Computed values

At the PET-MAD, on structures that it relaxed and DFT didn't level, the (110) orthorhombic YMo4Ge2 surface (space group Pnnm, no. 58) (remark: on the Mo side of (110), with the saddle 0.52 eV below the gas) shows an energy barrier for dissociating gaseous N2 on the surface from a machine learning force field (MLFF), with structures optimised by the same model of 0.00 eV.